Simulation summary

With r²SCAN, we obtain for Cs₂O₁₂Pu₃Tl (C2/m, No. 12) an E_hull of 35 meV atom⁻¹, a cohesive energy Ec of 4.91 eV atom⁻¹, a ρ of 7.17 g/cc and a ΔEf with SOC of -2.353 eV atom⁻¹.
Calculations on Rb3CePu2S6 (C2/m) with r²SCAN+rVV10 yield an E_hull of 0.0 meV atom⁻¹, a cohesive energy Ec of 4.74 eV atom⁻¹, a ρ of 5.18 g/cc and a ΔEf with SOC of -2.000 eV atom⁻¹.
Calculations on CsBC3BrF9 (P213) with r²SCAN yield an E_hull of 368 meV atom⁻¹, a cohesive energy Ec of 4.37 eV atom⁻¹ and a ρ of 3.00 g/cc.
Calculations on Ca₂NpRb₃Se₆ (C2/m, No. 12) with r²SCAN+rVV10 yield an E_hull of 32 meV atom⁻¹, a cohesive energy Ec of 4.08 eV atom⁻¹, a ρ of 4.72 g/cc and a ΔEf with SOC of -1.746 eV atom⁻¹.